First-principles data

Compound  Symmetry  System  measured  Functional  Remark  Result
LiNa2SbS4  No. 111  -  -  DFT-r2SCAN  doubtful  hole effective mass mh* harmonically averaged over directions 3.844 m₀
MgGaAlO4  P4122  at 300 K  -  DFT-r2SCAN  -  50% thermal conductivity accumulation frequency at 100 nm grain size 144 cm^-1; 90% thermal conductivity accumulation frequency at 100 nm grain size 311 cm^-1
Zr6O2N  No. 58  -  -  DFT-r2SCAN  -  G-modulus 104 GPa; modulus of elasticity 259 GPa; lateral contraction ratio ν 0.24; ρ_calc 6.84 g/cm3; bulk modulus B 168 GPa; universal anisotropy index (5G_V/GR + KV/KR − 6) 0.02
Ga2InSb3  No. 12  -  -  DFT-r2SCAN  -  lowest ω_opt(Γ) (< 0 if imaginary) 33.88 cm^-1; κl,avg (300 K) 10.91 W/(m·K); lattice thermal conductivity (κxx + κyy + κzz)/3 at room temperature with one isotope per element 11.00 W/(m·K)
ZnPd2Ti  No. 139  -  -  DFT-r2SCAN  -  Vzz(Ti) 0.20 ×10²¹ V/m²; titanium electric field gradient (EFG) asymmetry parameter 0.00; Ti quadrupolar coupling constant CQ (absolute value) 1.17 MHz; frequency of the uppermost Ti NQR line 0.250 MHz; Vzz(Pd) -2.50 ×10²¹ V/m²; palladium electric field gradient (EFG) asymmetry parameter 0.00
amorphous (HfO2)0.533(Y2O3)0.212(TiO2)0.255  -  -  -  r2SCAN+rVV10  a learned potential made the glass  ⟨Z*⟩ of Hf 4.96 e; ⟨Z*⟩ of O -2.48 e; ⟨Z*⟩ of Ti 4.60 e; ⟨Z*⟩ of Y 3.95 e
La4FeSn  P-1  -  -  DFT-r2SCAN  -  net magnetization 0.00 Bohr magnetons per atom
BiSn2La4  No. 122  -  -  DFT-r2SCAN  -  d ln μ/d ln V of the magnetic moment μ 4.19; bulk modulus B 49.4 GPa
Pt4Cu3  R3  -1.5% uniaxial strain along [1-100], other dimensions held  -  DFT-r2SCAN  -  mean NN distance 2.640 angstrom; shortest bond length from Cu to its first coordination sphere 2.617 angstrom; longest Cu bond length in the first coordination shell 2.720 angstrom
Ga2Co4Zr3  No. 12  -  -  DFT-r2SCAN  -  G-modulus 41.4 GPa; modulus of elasticity 112 GPa; lateral contraction ratio ν 0.35; ρ_calc 7.69 g/cm3; bulk modulus B 124 GPa; universal anisotropy index (5G_V/GR + KV/KR − 6) 1.3
V3CP  No. 62  -  -  DFT-r2SCAN  -  formation energy from the elements -0.79 eV per atom
(11-20) BeLiSb surface  No. 160  -  -  r2SCAN+rVV10  -  surface energy σ 0.86 J m-2
VBaKS4  No. 11  -  -  r2SCAN+rVV10  -  average electron effective mass 2.10 m₀
Cu2ZnTeO6  C2/c  -  -  DFT-r2SCAN  -  avg. spin mag. moment per Cu (own + induced) 0.88 Bohr magnetons
Ho3Rh9Sn3Si2  P-62m  -  -  DFT-r2SCAN  metallic, and in good metals electrons carry most of the heat  Wiedemann–Franz electronic thermal conductivity at room temperature 20 W/(m·K); B/G 2.15; longitudinal acoustic velocity 5.08 km/s; transverse acoustic velocity 2.72 km/s; average elastic wave velocity vm 3.04 km/s; Debye characteristic temperature 354 K; theoretical minimum κL 0.90 W/(m·K)
orthorhombic CaTiO3  Pnma  -  -  derived from a search for surface states (r2SCAN)  may differ on a face or cut of like energy  surface band gap as a percentage of the bulk gap at the semi-local level 91 %
ZnTe1−xSx (x = 0.511)  No. 216  random mixed crystal  -  r2SCAN+rVV10  -  formation energy from the elements -0.71 eV per atom
BiNi2Mn  No. 225  -  -  r2SCAN+rVV10  -  net magnetization 1.12 Bohr magnetons per atom
FeCrP  No. 62  -  -  DFT-r2SCAN  -  net magnetization 0.00 Bohr magnetons per atom
rhombohedral LaGaO3  R-3c  -  -  TASK  -  theoretical smallest vertical gap minus fundamental gap at the TASK level 0.16 eV
Mg2YSb2  No. 164  -  -  r2SCAN+rVV10  -  Vzz(Y) -0.43 ×10²¹ V/m²; yttrium electric field gradient (EFG) asymmetry parameter 0.00; Vzz(Mg) -0.09 ×10²¹ V/m²; magnesium electric field gradient (EFG) asymmetry parameter 0.00; Mg quadrupolar coupling constant CQ (absolute value) 0.412 MHz; frequency of the uppermost Mg NQR line 0.124 MHz
Sn2Pd6As  No. 189  -  -  DFT-r2SCAN  -  resistivity ρa at room temperature 16 μΩ cm; electrical resistivity along the c axis at room temperature 16 μΩ cm
TeO2  P212121  -  TeO2 (P41212): formation enthalpy = -77.69 kcal/mol (298 K)  r2SCAN+rVV10  -  formation energy from the elements -1.12 eV per atom
La2BaSe4  No. 63  at 300 K  -  r2SCAN+rVV10  -  wavenumber below which vibrational modes carry 50% of the heat current 51 cm^-1; wavenumber below which vibrational modes carry 90% of the heat current 146 cm^-1
SrTi2O5  C2  at 300 K  -  DFT-r2SCAN  -  size of cubic forces relative to harmonic forces in per cent for classical thermal motion 14; four-phonon percentage of the total scattering rate of heat-carrying phonons 18; wave-like tunneling share of κL in percent 46
(100) C15 Rh2Eu surface  -  outermost layer half a layer of Eu, subsurface 2 Rh  -  DFT-r2SCAN  -  outward relaxation of surface Eu atoms relative to the slab center -0.08 angstrom
CuYbCeTe3  No. 63  -  -  r2SCAN+rVV10  -  net magnetization 0.00 Bohr magnetons per atom
WSnCaO6  No. 163  -  -  DFT-r2SCAN  -  effective mass of electrons in the (001) plane 0.61 m₀; c-axis electron effective mass 38 m₀
Zn3Mo  No. 25  -  -  vdW-DF-cx  -  DOS within ~0.2 eV of EF 0.383 states/eV per atom; average band velocity magnitude at EF 4.315 10⁵ m/s
(103) IrMnZr surface  No. 74  -  -  DFT-r2SCAN  -  electron work function 4.06 eV
ordered Y3GeSe1.5S0.5  No. 12  -  -  DFT-r2SCAN  -  reflectivity (450 nm) 29 %; reflectivity (550 nm) 32 %; reflectivity (633 nm) 33 %; reflectivity (650 nm) 33 %
Ta3SeBr6Cl  No. 156  -  -  r2SCAN+rVV10  -  theoretical monolayer energy gap 1.02 eV